Computed values

crystal  symmetry  system  method  remark  result
Rb4TlF5  I4  -  r2SCAN+D4  -  lowest optical phonon frequency at Γ (imaginary shown as negative) 50.97 cm^-1; one-third of the trace of the high-frequency dielectric tensor 2.358; static refractive index n(0) averaged over directions 1.536; n_e − n_o 0.010
ZrNbCGa  P-3m1  -  r²SCAN  -  density ρ 7.038 g cm⁻³; ⟨d_NN⟩ 2.395 angstrom; a-axis lattice constant 3.237 angstrom; lattice parameter c 13.83 angstrom; average nearest-neighbor distance at the 6-coordinate Ga site 2.904 angstrom
marcasite-type CuSe2 (010)/hexagonal ZnO (11-20) stack  -  -  r2SCAN+rVV10  -  shortest distance across the interface 2.56 angstrom; interfacial dipole energy -0.47 eV
Sr3Se2S  P-3m1, No. 164  -  r2SCAN+rVV10 and r2SCAN  -  strongest infrared line wavenumber 183 cm^-1; intensity of the strongest IR band 544 km/mol; combined IR intensity of all vibrational modes 1490 km/mol; highest infrared-active longitudinal optical mode frequency 265 cm^-1
W2AmCsO8  C2/c, No. 15  -  r²SCAN  -  ΔE to next VB (same spin) 0.00 eV; energy offset to the valence-band maximum of the other spin channel 1.82 eV
BiLaO3  Pnma, No. 62  free holes  HSE06 with spin–orbit coupling  -  Seebeck coefficient S at T = 900 K and doping concentration 1e+18 cm⁻³ 668 μV/K; Seebeck coefficient S at T = 900 K and doping concentration 1e+19 cm⁻³ 470 μV/K; Seebeck coefficient S at T = 900 K and doping concentration 1e+20 cm⁻³ 276 μV/K; Seebeck coefficient S at T = 900 K and doping concentration 1e+21 cm⁻³ 108 μV/K
Ti2MnAg2S6  P-31m, No. 162  -  r²SCAN  -  closest Ti–S contact distance 2.46 angstrom; closest Mn–S contact distance 2.51 angstrom; closest Ag–S contact distance 2.73 angstrom
PdIrY2  Fm-3m, No. 225  -  r²SCAN  metallic, and in good metals electrons carry most of the heat  B/G ratio 2.87; P-wave velocity V_P 4.24 km/s; sound velocity v_T (shear mode) 2.07 km/s; Debye velocity 2.32 km/s; T_Debye 253 K; theoretical minimum κ_L 0.62 W/m-K
Tl3ScAs2O8  P-3m1, No. 164  -  HSE06  -  computed smallest direct gap 4.34 eV; computed energy gap including spin-orbit interaction 4.14 eV; computed minimum vertical band gap in the presence of SOC 4.18 eV
LuScCu2O2Se2  P4mm  at 10 GPa  TASK  -  computed E_g (direct) 2.649 eV
MnLi3O2F2  Cc, No. 9  transition: Néel  HSE06 fit to orders, Monte Carlo  -  Néel temperature from HSE06 energy mapping 131 K
TlPd5P  P4/mmm, No. 123  -  r²SCAN  -  ħω_p 3.26 eV; root-mean-square Fermi velocity 6.75 ×10⁵ m/s; ρ·λ 32.7 ×10⁻¹⁶ Ω m²; lowest plasma frequency ω_p 3.01 eV; largest intraband plasma frequency 3.70 eV; product of resistivity and electron mean free path along the most favourable axis 23.8 ×10⁻¹⁶ Ω m²
Y2MoO12Se3  P-1, No. 2  -  r2SCAN shifted to the HSE06 gap  -  refractive index at 589 nm in a direction 36° from the a axis 2.01; refractive index at 589 nm nearly normal to the ab plane 2.09; refractive index for 589 nm light polarised at an angle of 39° to the b-axis 2.18
Ti2YCeLa2O10  Pm, No. 6  -  r²SCAN  -  formation energy with respect to competing phases 25 meV per atom
RhNi2Ta2  P4/mbm, No. 127  -  r²SCAN  -  occupation n_5d per Ta atom 4.0; E_F-referenced center of mass of the occupied Ta 5d partial DOS -3.16 eV; occupation n_3d per Ni atom 8.7; E_F-referenced center of mass of the occupied Ni 3d partial DOS -2.97 eV; occupation n_4d per Rh atom 8.2; E_F-referenced center of mass of the occupied Rh 4d partial DOS -3.02 eV
Bi3Zr2Lu3  P63/mcm, No. 193  -  r2SCAN+rVV10  -  magnetic moment per atom 0.00 μ_B/atom